formula, symmetry, method, volume of the unit cell (8 atoms) [Å³]
ordered GaSe0.5S0.5, No. 187, PET-OMAD-S+D3(BJ) (machine-learned potential), 172.5